First-principles data

We ran rev-vdW-DF2 on Ni2Ta (I4/mmm) and found that its N(E) within ~0.2 eV of EF is 0.451 states/eV per atom and its average Fermi velocity is 4.135 10⁵ m/s. We ran rSCAN on TiZrHfTe6 (R3) and found that its N(E) within ~0.2 eV of EF is 0.335 states/eV per atom. When WGe2 (I4/mmm) is calculated with PBE, the N(E) within ~0.2 eV of EF is 0.276 states/eV per atom and the average Fermi velocity is 4.633 10⁵ m/s. We ran r2SCAN on Nb and found that its N(E) within ~0.2 eV of EF is 1.475 states/eV per atom and its average Fermi velocity is 5.720 10⁵ m/s. We ran LDA on δ-Al3Ni2 (P-3m1) (at 4 GPa) and found that its N(E) within ~0.2 eV of EF is 0.247 states/eV per atom. We ran PBEsol on TiRu2 (Cmmm) and found that its N(E) within ~0.2 eV of EF is 1.163 states/eV per atom, its Hill-averaged shear modulus GH is 74.70 GPa, its Young's modulus (Voigt–Reuss–Hill average) is 203.5 GPa, its Voigt-Reuss-Hill Poisson ratio ν_VRH is 0.362, its polycrystalline longitudinal elastic wave velocity vl is 5.924 km s⁻¹ and its transverse elastic wave velocity in the polycrystal is 2.752 km s⁻¹. When ScPt2Ga (Fm-3m) is calculated with WC, the N(E) within ~0.2 eV of EF is 0.449 states/eV per atom and the average Fermi velocity is 7.008 10⁵ m/s. When InGaSbP3 (P3m1) is calculated with LAK, the N(E) within ~0.2 eV of EF is 0.132 states/eV per atom. We ran PBE on Ti2WZrGe4 (I-4m2) and found that its N(E) within ~0.2 eV of EF is 0.566 states/eV per atom. We ran PBEsol on Ti2InB (P63/mmc) (on the lattice of Ti2InC) and found that its N(E) within ~0.2 eV of EF is 0.588 states/eV per atom. We ran LDA on Nb2VC (P6_3/mmc) (remark: not the ground state) and found that its N(E) within ~0.2 eV of EF is 0.966 states/eV per atom and its largest local spin magnetic moment μ_spin is 0.000 μB. When NiCuRu2 (P3m1) is calculated with r2SCAN, the N(E) within ~0.2 eV of EF is 1.035 states/eV per atom, the average Fermi velocity is 3.258 10⁵ m/s, the ħω_p (directional average) is 5.583 eV, the basal-plane Drude plasma energy ħω_p is 5.842 eV, the intraband plasma frequency ωp (E ∥ c) is 5.026 eV and the directionally averaged resistivity–mean free path product is 7.290 10⁻¹⁶ Ω m². We ran PBE+D4 on alpha-Ca (-1% isotropic strain within the (111) plane) and found that its N(E) within ~0.2 eV of EF is 1.285 states/eV per atom, its average Fermi velocity is 3.729 10⁵ m/s, its ħω_p (directional average) is 4.064 eV, its basal-plane Drude plasma energy ħω_p is 4.072 eV, its intraband plasma frequency ωp (E ∥ c) is 4.048 eV and its directionally averaged resistivity–mean free path product is 12.37 10⁻¹⁶ Ω m². We ran PBEsol on NiSe (P63/mmc) (on the lattice of NiS) and found that its N(E) within ~0.2 eV of EF is 0.502 states/eV per atom, its Hill-averaged shear modulus GH is 41.36 GPa, its Young's modulus (Voigt–Reuss–Hill average) is 117.8 GPa, its elastic stiffness c11 is 318.9 GPa, its elastic stiffness c12 is 264.4 GPa and its elastic stiffness c13 is 222.6 GPa. We ran PBEsol on fcc Ir (Fm-3m) and found that its N(E) within ~0.2 eV of EF is 0.909 states/eV per atom and its average Fermi velocity is 7.924 10⁵ m/s. We ran RPBE on delta-VN and found that its N(E) within ~0.2 eV of EF is 0.870 states/eV per atom and its average Fermi velocity is 4.184 10⁵ m/s.